{"compound": "trigonal Cu2AlSi2", "space_group": "P-3m1, no. 164", "method": "DFT-r2SCAN", "unit cell volume [Å³]": 72.87, "number of formula units Z": 1}
{"compound": "inverse Heusler Fe2CoGa", "method": "PET-OMat-S (machine-learned potential)", "unit cell volume (Z = 4) [Å³]": 185.2}
{"compound": "K2HgTiSe4", "space_group": "I-42m", "method": "DFT-HSE06", "unit cell volume [Å³]": 449.1, "number of formula units Z": 2}
{"compound": "trigonal PbCrIO6", "space_group": "P312, no. 149", "method": "DFT-r2SCAN", "conventional cell volume (Z = 1) [Å³]": 125.0}
{"compound": "chernovite (YAsO4)", "method": "WC", "conventional cell volume [Å³]": 317.3, "number of formula units Z": 4, "volume per atom [Å³]": 13.22}
{"compound": "monoclinic Ba2AgB2S6", "space_group": "C2/m, no. 12", "method": "TM", "conventional cell volume (Z = 2) [Å³]": 495.9}
{"compound": "HfZrSnS6", "space_group": "P312", "method": "HSE06+D3(BJ)", "unit cell volume [Å³]": 195.2, "number of formula units Z": 1, "volume per atom [Å³]": 21.69}
{"compound": "monoclinic HfTiNi2Si4", "space_group": "Pm, no. 6", "method": "MACE-MPA-0 (machine-learned potential)", "cell volume [Å³]": 113.8, "number of formula units Z": 1}
{"compound": "NaPbCl3", "space_group": "R-3", "method": "r2SCAN+rVV10", "cell volume V (hexagonal axes) [Å³]": 846.3, "number of formula units Z": 6}
{"compound": "C3Si", "space_group": "P-4m2", "method": "DFT-r2SCAN", "cell volume V [Å³]": 32.00, "number of atoms in the cell": 4}
{"compound": "rhombohedral In2PBi", "space_group": "R3m, no. 160", "method": "PET-MAD-S 1.6 (machine-learned potential)", "unit cell volume (hexagonal axes) [Å³]": 379.4, "number of formula units Z": 3, "volume per atom [Å³]": 31.61}
{"compound": "monoclinic SnSi4CGe4", "space_group": "Cm, no. 8", "method": "DFT-r2SCAN", "unit-cell volume [Å³]": 396.3, "number of atoms in the cell": 20}
{"compound": "tetragonal CaTi2Pb2", "space_group": "P4/nmm, no. 129", "method": "DFT-PBEsol", "conventional cell volume [Å³]": 251.7, "number of atoms in the cell": 10}
{"compound": "monoclinic SnCdGe2N4", "space_group": "Cm, no. 8", "method": "DFT (LDA)", "volume of the unit cell [Å³]": 212.8, "number of formula units Z": 2}
{"compound": "rhombohedral B4C", "method": "HSEsol", "unit cell volume (hexagonal axes) [Å³]": 326.2, "number of atoms in the cell": 45}
{"compound": "monoclinic MoO3·2H2O", "space_group": "Cm, no. 8", "method": "r2SCAN+D4", "cell volume [Å³]": 195.6, "number of atoms in the cell": 20, "volume per atom [Å³]": 9.780}
{"compound": "monoclinic Y3Ga2SnGe", "space_group": "Cm, no. 8", "method": "DFT (LDA)", "volume of the conventional unit cell (14 atoms) [Å³]": 308.9}
{"compound": "monoclinic RbTmBr4", "space_group": "C2/c, no. 15", "method": "r2SCAN+rVV10", "cell volume (Z = 4) [Å³]": 1039}
{"compound": "orthorhombic Ba5Pb2I2", "space_group": "Cmce, no. 64", "method": "r2SCAN+rVV10", "unit cell volume [Å³]": 1659, "number of formula units Z": 4}
{"compound": "Zr3Ni3PdAs4", "space_group": "Pm", "method": "DFT-r2SCAN", "volume of the conventional unit cell [Å³]": 182.6, "number of atoms in the cell": 11}
{"compound": "BaRu2O6", "space_group": "P-31m", "method": "DFT-r2SCAN", "unit cell volume (9 atoms) [Å³]": 134.4}
{"compound": "Tl2WO4", "space_group": "P-1", "method": "r2SCAN+rVV10", "unit cell volume [Å³]": 233.5, "number of formula units Z": 2}
{"compound": "Ag5CuSn6", "space_group": "P-3m1", "method": "DFT-r2SCAN", "unit cell volume (12 atoms) [Å³]": 268.0}
{"compound": "ScPO4·2H2O", "space_group": "P21/c", "method": "DFT-r2SCAN", "conventional cell volume [Å³]": 497.3, "number of atoms in the cell": 48}
{"compound": "orthorhombic LuCoC2", "space_group": "Amm2, no. 38", "method": "r2SCAN+rVV10", "cell volume (8 atoms) [Å³]": 89.36}
{"compound": "gamma-Ni", "method": "DFT-r2SCAN", "unit cell volume [Å³]": 42.04, "number of atoms in the cell": 4}
{"compound": "orthorhombic GaB4P4Sb", "space_group": "Imm2, no. 44", "method": "MACE-MPA-0 (machine-learned potential)", "conventional cell volume [Å³]": 288.6, "number of atoms in the cell": 20, "volume per atom [Å³]": 14.43}
{"compound": "macedonite (PbTiO3)", "method": "DFT-HSE06", "remark": "doubtful: it relaxed to a cell whose proportions differ from the given one's by over 8%", "volume of the unit cell [Å³]": 67.51, "number of formula units Z": 1}
{"compound": "rhombohedral Al4BSb5", "space_group": "R3m, no. 160", "method": "SCAN+rVV10", "cell volume (hexagonal axes) [Å³]": 812.3, "number of atoms in the cell": 30}
{"compound": "monoclinic In3NPSb", "space_group": "Cm, no. 8", "method": "DFT-HSE06", "unit cell volume [Å³]": 296.3, "number of formula units Z": 2}
{"compound": "monoclinic CaBiS2Br", "space_group": "C2/m, no. 12", "method": "WC", "unit cell volume [Å³]": 531.2, "number of atoms in the cell": 20, "volume per atom [Å³]": 26.56}
{"compound": "IrGeAs", "space_group": "P21/c", "method": "r2SCAN+rVV10", "unit cell volume (Z = 4) [Å³]": 202.7, "volume per atom [Å³]": 16.89}